DFT results

Calculations on CaYCo4P4 (P4/mmm) with r2SCAN yield a main component V_zz of the EFG tensor at Co of -2.45 ×10²¹ V/m², an EFG asymmetry parameter η at the Co site of 0.31, a magnitude of e²qQ/h at the Co site of 24.9 MHz and a highest zero-field quadrupole resonance frequency of the Co nuclei of 5.28 MHz. With r2SCAN, we obtain for Ba2HO10Ru3 (P2_12_12_1, No. 19) a main component V_zz of the EFG tensor at H of 4.21 ×10²¹ V/m², an EFG asymmetry parameter η at the H site of 0.05, a magnitude of e²qQ/h at the H site of 0.291 MHz and a highest zero-field quadrupole resonance frequency of the H nuclei of 0.222 MHz. With r2SCAN+rVV10, we obtain for Ag2AuBr6Li (P1, No. 1) a main component V_zz of the EFG tensor at Li of -0.141 ×10²¹ V/m², a magnitude of e²qQ/h at the Li site of 0.136 MHz and a highest zero-field quadrupole resonance frequency of the Li nuclei of 0.068 MHz. Calculations on GaIrMg (I4mm, No. 107) with r2SCAN yield a main component V_zz of the EFG tensor at Mg of -0.36 ×10²¹ V/m², an EFG asymmetry parameter η at the Mg site of 0.00, a magnitude of e²qQ/h at the Mg site of 1.74 MHz, a highest zero-field quadrupole resonance frequency of the Mg nuclei of 0.523 MHz, a main component V_zz of the EFG tensor at Ga of -1.66 ×10²¹ V/m² and an EFG asymmetry parameter η at the Ga site of 0.00. With r2SCAN, we obtain for F6ReTl2 (P-3m1, No. 164) a main component V_zz of the EFG tensor at F of 10.5 ×10²¹ V/m² and an EFG asymmetry parameter η at the F site of 0.12. With r2SCAN, we obtain for BaH2O10V2Zn3 (R-3m, No. 166) a main component V_zz of the EFG tensor at H of 2.82 ×10²¹ V/m², an EFG asymmetry parameter η at the H site of 0.00, a magnitude of e²qQ/h at the H site of 0.195 MHz and a highest zero-field quadrupole resonance frequency of the H nuclei of 0.146 MHz. With r2SCAN+rVV10, we obtain for GeLi2Te4Tl2 (Fmm2, No. 42) a main component V_zz of the EFG tensor at Li of -0.033 ×10²¹ V/m², an EFG asymmetry parameter η at the Li site of 0.72, a magnitude of e²qQ/h at the Li site of 0.032 MHz, a highest zero-field quadrupole resonance frequency of the Li nuclei of 0.017 MHz, a main component V_zz of the EFG tensor at Tl of -5.73 ×10²¹ V/m² and an EFG asymmetry parameter η at the Tl site of 0.57. With r2SCAN+rVV10, we obtain for Tl2SnCl2F2 (I4/mmm) a main component V_zz of the EFG tensor at Tl of -5.46 ×10²¹ V/m², an EFG asymmetry parameter η at the Tl site of 0.00, a main component V_zz of the EFG tensor at Sn of 3.66 ×10²¹ V/m², an EFG asymmetry parameter η at the Sn site of 0.00, a main component V_zz of the EFG tensor at Cl of 3.73 ×10²¹ V/m² and an EFG asymmetry parameter η at the Cl site of 0.00. With r2SCAN, we obtain for GdNi2As2 (I4/mmm) a main component V_zz of the EFG tensor at Gd of -2.65 ×10²¹ V/m², an EFG asymmetry parameter η at the Gd site of 0.01, a magnitude of e²qQ/h at the Gd site of 81.5 MHz, a highest zero-field quadrupole resonance frequency of the Gd nuclei of 40.7 MHz, a main component V_zz of the EFG tensor at Ni of 1.47 ×10²¹ V/m² and an EFG asymmetry parameter η at the Ni site of 0.02. Calculations on CoI4Li2 (I-42m, No. 121) with r2SCAN+U+rVV10 yield a main component V_zz of the EFG tensor at Li of 0.00 ×10²¹ V/m², a main component V_zz of the EFG tensor at Co of 0.77 ×10²¹ V/m², an EFG asymmetry parameter η at the Co site of 0.00, a magnitude of e²qQ/h at the Co site of 7.77 MHz, a highest zero-field quadrupole resonance frequency of the Co nuclei of 1.67 MHz and a main component V_zz of the EFG tensor at I of 24.8 ×10²¹ V/m². Calculations on Bi2O6Ru (C2/m, No. 12) with r2SCAN yield a main component V_zz of the EFG tensor at Ru of 13.8 ×10²¹ V/m², an EFG asymmetry parameter η at the Ru site of 0.86, a magnitude of e²qQ/h at the Ru site of 154 MHz and a highest zero-field quadrupole resonance frequency of the Ru nuclei of 41.6 MHz. With r2SCAN, we obtain for La5ZnAl4 (P4/mmm) a main component V_zz of the EFG tensor at Zn of 0.89 ×10²¹ V/m², an EFG asymmetry parameter η at the Zn site of 0.00, a magnitude of e²qQ/h at the Zn site of 2.62 MHz and a highest zero-field quadrupole resonance frequency of the Zn nuclei of 0.787 MHz. With r2SCAN, we obtain for Mg2Rh3In (P4/mmm) a main component V_zz of the EFG tensor at Mg of 0.19 ×10²¹ V/m², an EFG asymmetry parameter η at the Mg site of 0.00, a magnitude of e²qQ/h at the Mg site of 0.930 MHz, a highest zero-field quadrupole resonance frequency of the Mg nuclei of 0.279 MHz, a main component V_zz of the EFG tensor at In of -2.38 ×10²¹ V/m² and an EFG asymmetry parameter η at the In site of 0.00. With r2SCAN+rVV10, we obtain for tetragonal silver tetraiodocadmate (I-42m, No. 121) a main component V_zz of the EFG tensor at Ag of -0.80 ×10²¹ V/m², an EFG asymmetry parameter η at the Ag site of 0.00, a main component V_zz of the EFG tensor at Cd of 2.36 ×10²¹ V/m², an EFG asymmetry parameter η at the Cd site of 0.00, a main component V_zz of the EFG tensor at I of -21.8 ×10²¹ V/m² and an EFG asymmetry parameter η at the I site of 0.98. With r2SCAN+U, we obtain for AgCo2F8Mg (Amm2, No. 38) a main component V_zz of the EFG tensor at Ag of 20.7 ×10²¹ V/m², an EFG asymmetry parameter η at the Ag site of 0.26, a main component V_zz of the EFG tensor at Mg of 0.141 ×10²¹ V/m², an EFG asymmetry parameter η at the Mg site of 0.83, a magnitude of e²qQ/h at the Mg site of 0.679 MHz and a highest zero-field quadrupole resonance frequency of the Mg nuclei of 0.185 MHz. Calculations on TaNiRuPt (Pmmm) with r2SCAN yield a main component V_zz of the EFG tensor at Ta of -4.36 ×10²¹ V/m², a magnitude of e²qQ/h at the Ta site of 334 MHz, a highest zero-field quadrupole resonance frequency of the Ta nuclei of 70.7 MHz, a main component V_zz of the EFG tensor at Ni of 2.35 ×10²¹ V/m² and an EFG asymmetry parameter η at the Ni site of 0.85. Calculations on Cl6CrRbSn (P312, No. 149) with r2SCAN+U+rVV10 yield a main component V_zz of the EFG tensor at Rb of -1.78 ×10²¹ V/m², an EFG asymmetry parameter η at the Rb site of 0.00, a magnitude of e²qQ/h at the Rb site of 5.74 MHz, a highest zero-field quadrupole resonance frequency of the Rb nuclei of 2.87 MHz, a main component V_zz of the EFG tensor at Cr of 0.08 ×10²¹ V/m² and an EFG asymmetry parameter η at the Cr site of 0.04. With r2SCAN, we obtain for Au3InPd6 (P2_1/m, No. 11) a main component V_zz of the EFG tensor at In of 3.82 ×10²¹ V/m², an EFG asymmetry parameter η at the In site of 0.67, a magnitude of e²qQ/h at the In site of 71.3 MHz and a highest zero-field quadrupole resonance frequency of the In nuclei of 11.4 MHz. Calculations on La2Pd2Zn (P4/mbm, No. 127) with r2SCAN yield a main component V_zz of the EFG tensor at La of -4.59 ×10²¹ V/m², an EFG asymmetry parameter η at the La site of 0.05, a magnitude of e²qQ/h at the La site of 22.8 MHz, a highest zero-field quadrupole resonance frequency of the La nuclei of 4.89 MHz, a main component V_zz of the EFG tensor at Pd of 10.2 ×10²¹ V/m² and an EFG asymmetry parameter η at the Pd site of 0.57. With r2SCAN+rVV10, we obtain for Cl6GeK2Sn (R3, No. 146) a main component V_zz of the EFG tensor at Sn of -8.67 ×10²¹ V/m², an EFG asymmetry parameter η at the Sn site of 0.00, a main component V_zz of the EFG tensor at Ge of -5.04 ×10²¹ V/m², an EFG asymmetry parameter η at the Ge site of 0.00, a magnitude of e²qQ/h at the Ge site of 23.9 MHz and a highest zero-field quadrupole resonance frequency of the Ge nuclei of 3.98 MHz. Calculations on Cu2MgO8P2 (P1, No. 1) with r2SCAN+U yield a main component V_zz of the EFG tensor at Mg of 1.58 ×10²¹ V/m², an EFG asymmetry parameter η at the Mg site of 0.89, a magnitude of e²qQ/h at the Mg site of 7.61 MHz and a highest zero-field quadrupole resonance frequency of the Mg nuclei of 2.05 MHz. With r2SCAN, we obtain for CrMn2NSb (P4/mmm, No. 123) a main component V_zz of the EFG tensor at Cr of -3.06 ×10²¹ V/m², an EFG asymmetry parameter η at the Cr site of 0.00, a magnitude of e²qQ/h at the Cr site of 11.1 MHz, a highest zero-field quadrupole resonance frequency of the Cr nuclei of 5.54 MHz, a main component V_zz of the EFG tensor at Mn of -8.05 ×10²¹ V/m² and an EFG asymmetry parameter η at the Mn site of 0.21. With r2SCAN, we obtain for Sc2Co5InB2 (P4/mbm) a main component V_zz of the EFG tensor at Sc of -2.07 ×10²¹ V/m², an EFG asymmetry parameter η at the Sc site of 0.85, a magnitude of e²qQ/h at the Sc site of 11.0 MHz, a highest zero-field quadrupole resonance frequency of the Sc nuclei of 2.17 MHz, a main component V_zz of the EFG tensor at In of 7.37 ×10²¹ V/m² and an EFG asymmetry parameter η at the In site of 0.01. With r2SCAN+rVV10, we obtain for Ba2GaS5Sb (Cmc2_1, No. 36) a main component V_zz of the EFG tensor at Ga of -4.04 ×10²¹ V/m², an EFG asymmetry parameter η at the Ga site of 0.32, a magnitude of e²qQ/h at the Ga site of 16.7 MHz, a highest zero-field quadrupole resonance frequency of the Ga nuclei of 8.48 MHz, a main component V_zz of the EFG tensor at Sb of -18.2 ×10²¹ V/m² and an EFG asymmetry parameter η at the Sb site of 0.03.